Simulation summary

At the DFT (PBEsol) level, MgCdZnSe$_{3}$ (Imm2, no. 44) (remark: doubtful) shows a mean electronic relative permittivity of 6.475, a mean lattice thermal conductivity at 300 K of 6.161 W/(m K), a mean lattice thermal conductivity at 300 K with a single isotope of each element of 6.341 W/(m K) and a long-wavelength refractive index (mean over directions) of 2.545.
At the r2SCAN meta-GGA level, TiCoNiSn (F$\bar{4}$3m, no. 216) shows a colour CIELAB (L*) of 73, a colour CIELAB (a*) of -1, a colour CIELAB (b*) of -3 and a colour CIELAB (C*) of 4.
According to r2SCAN+rVV10, a (001)-oriented Sc$_{2}$S surface (P4/nmm, no. 129) has a surface energy of 0.75 J/m².
According to r2SCAN+rVV10, Ba4SnS5 (I4) has a nearest neighbours (Sn–S) of 2.54 Å and a nearest neighbours (Ba–S) of 3.14 Å.
According to r2SCAN meta-GGA, MgPt$_{9}$Al$_{2}$ (P4/mmm, no. 123) (remark: metallic, and in good metals electrons carry most of the heat) has a bulk over shear modulus of 2.49, a longitudinal sound speed of 4.57 km/s, a transverse sound speed of 2.34 km/s, a mean sound speed of 2.62 km/s, a Debye temperature of 317 K and a minimum lattice thermal conductivity of 0.85 W/(m K).
At the DFT-LDA level, KVOBr$_{3}$Cl (P1, no. 1) (+0.75% biaxial strain in the (001) plane) shows a calculated smallest direct gap of 0.744 eV.
At the r2SCAN meta-GGA level, Na$_{2}$YF$_{6}$ (P$\bar{6}$2m, no. 189) shows an electrons per atom (filled shells, Y 4d) of 0.9, a band centre from the Fermi level (filled shells, Y 4d) of -2.34 eV, an electrons per atom (filled shells, F 2p) of 5.6 and a band centre from the Fermi level (filled shells, F 2p) of -1.44 eV.
According to rev-vdW-DF2, In$_{3}$GaSe$_{3}$S (Cm, no. 8) (+1% biaxial strain in the (100) plane) (remark: doubtful: the gap is so narrow that the bands may be inverted) has a hole mass (harmonic mean over directions) of 0.129 m_e.
At the r2SCAN meta-GGA level, Be$_{2}$Si$_{5}$H$_{10}$ (P$\bar{1}$, no. 2) shows a density of 0.94 g/cm³, an energy above competing phases of 38 meV/atom and a cohesive energy of 3.19 eV/atom.
According to r2SCAN+U+rVV10, RbAgCoCl$_{6}$ (C2, no. 5) has a distance to the next valence band of its spin of 0.00 eV.
According to HSE06 hybrid DFT, double perovskite Sr$_{2}$AlSbO$_{6}$ has a calculated least direct gap of 4.13 eV and a calculated band gap with spin-orbit coupling of 4.13 eV.
According to HSE06 with spin–orbit coupling, hole transport in ZnGeAsP (Cc, no. 9) has a highest power factor over relaxation time (300 K) of 11 ×10¹⁰ W/(m K² s), a highest power factor over relaxation time (600 K) of 35 ×10¹⁰ W/(m K² s) and a highest power factor over relaxation time (900 K) of 67 ×10¹⁰ W/(m K² s).
At the r2SCAN meta-GGA level, La$_{4}$Mg$_{3}$Ag (P4/mmm, no. 123) (remark: metallic, and in good metals electrons carry most of the heat) shows a bulk over shear modulus of 1.95, a longitudinal sound speed of 3.57 km/s, a transverse sound speed of 1.97 km/s, a mean sound speed of 2.20 km/s, a Debye temperature of 210 K and a minimum lattice thermal conductivity of 0.43 W/(m K).
According to r2SCAN with HSE06 band edges, a Ru vacancy defect in arsenopyrite-type RuSbS (remark: further charges may be stable) has a transition level above valence band (0/-1) of 0.89 eV, a transition level below conduction band (0/-1) of 0.65 eV, a transition level above valence band (-1/-2) of 1.00 eV and a transition level below conduction band (-1/-2) of 0.54 eV.
At the HSE06 hybrid DFT level, Au2Cu2InSn (I4mm) shows a lowest optical phonon at the zone centre (negative if imaginary) of 54.72 cm⁻¹.
At the MACE-MPA-0 (machine-learned potential) level, Sc$_{4}$FeRu$_{3}$ (Im$\bar{3}$m, no. 229) shows a bulk modulus of 133 GPa.
According to r2SCAN meta-GGA, Mo3Au2N2 (P-3m1) has a density of 13.04 g/cm³, an energy above competing phases of 81 meV/atom, a cohesive energy of 4.99 eV/atom and a states at Fermi level of 0.50 per eV per atom.
According to HSE06 hybrid DFT, H on the O site in melt-quenched amorphous SiO$_{2}$ (mean over sites) (remark: this method missed its lab check; a learned potential made the glass; HSE06 spreads holes too much in silica; only 1 of 6 sites gave a value) has a vertical level above valence band (charge +1 to 0) of 6.15 eV and a vertical level below conduction band (charge +1 to 0) of 1.42 eV.
According to r2SCAN with spin–orbit coupling, Ni$_{9}$Cu$_{2}$Ga (P4/mmm, no. 123) has an orbital moments (spins along c, Cu) of 0.003 μB and an orbital moments (spins along a, Cu) of 0.003 μB.
According to r2SCAN+rVV10, Cs$_{5}$Y$_{6}$CuSe$_{6}$S$_{6}$ (P321, no. 150) has a density of 4.43 g/cm³, an energy above competing phases of 35 meV/atom and a cohesive energy of 4.86 eV/atom.
At the r2SCAN meta-GGA level, Sc2Ni2Ge (C2/c) shows a magnetic moment of 0.00 μB per atom.
At the r2SCAN meta-GGA level, La$_{5}$Ge$_{3}$ (P6$_{3}$/mcm, no. 193) shows an electrons per atom (filled shells, La 5d) of 2.0, a band centre from the Fermi level (filled shells, La 5d) of -1.58 eV, an electrons per atom (filled shells, La 4f) of 0.1, a band centre from the Fermi level (filled shells, La 4f) of -1.19 eV, an electrons per atom (filled shells, Ge 4s) of 1.4 and a band centre from the Fermi level (filled shells, Ge 4s) of -7.79 eV.
At the r2SCAN meta-GGA level, BaCaMg$_{4}$Bi$_{4}$ (P$\bar{3}$m1, no. 164) shows a shear modulus of 25 GPa and a Young's modulus of 61 GPa.
At the r2SCAN meta-GGA level, F on the O site in cubic yttrium sesquioxide shows a transition level above valence band (+1/-1) of 4.32 eV.